With r2SCAN, we obtain for Ta2Be in I4/mcm a stiffness coefficient c11 of 329 GPa, a stiffness coefficient c12 of 128 GPa, a stiffness coefficient c13 of 127 GPa, a stiffness coefficient c33 of 352 GPa, a stiffness coefficient c44 of 152 GPa and a stiffness coefficient c66 of 141 GPa.

With r2SCAN, we obtain for Ca6Mg5Zn in Cmmm a stiffness coefficient c11 of 58.7 GPa, a stiffness coefficient c12 of 2.4 GPa, a stiffness coefficient c13 of 21.4 GPa, a stiffness coefficient c22 of 58.1 GPa, a stiffness coefficient c23 of 21.9 GPa and a stiffness coefficient c33 of 38.9 GPa.

Calculations on YZrFe2Ge2C in Cm with r2SCAN yield a stiffness coefficient c44 of 114 GPa, a stiffness coefficient c55 of 72.6 GPa, a stiffness coefficient c66 of 78.0 GPa, a stiffness coefficient c15 of 16.0 GPa, a stiffness coefficient c25 of 0.3 GPa and a stiffness coefficient c35 of -10.2 GPa.

Calculations on SrLaMnSnO6 in P1 with r2SCAN+U yield a stiffness coefficient c45 of -0.1 GPa, a stiffness coefficient c46 of -2.8 GPa and a stiffness coefficient c56 of 4.0 GPa.

With r2SCAN+U, we obtain for CoTiV4O12 in C2 a stiffness coefficient c11 of 107 GPa, a stiffness coefficient c12 of 56.8 GPa, a stiffness coefficient c13 of 31.9 GPa, a stiffness coefficient c22 of 109 GPa, a stiffness coefficient c23 of 31.1 GPa and a stiffness coefficient c33 of 91.5 GPa.

With r2SCAN, we obtain for MnAu3Zn2 in P4/mmm a stiffness coefficient c11 of 137 GPa, a stiffness coefficient c12 of 126 GPa, a stiffness coefficient c13 of 125 GPa, a stiffness coefficient c33 of 144 GPa, a stiffness coefficient c44 of 53.4 GPa and a stiffness coefficient c66 of 59.4 GPa.

Calculations on Sc6CN2S3 in C2/m with r2SCAN yield a stiffness coefficient c44 of 111 GPa, a stiffness coefficient c55 of 110 GPa, a stiffness coefficient c66 of 99.9 GPa, a stiffness coefficient c15 of -11.0 GPa, a stiffness coefficient c25 of 11.5 GPa and a stiffness coefficient c35 of 0.3 GPa.

With r2SCAN+U, we obtain for Mn3W(PO4)6 in R3 a stiffness coefficient c15 of 3.2 GPa.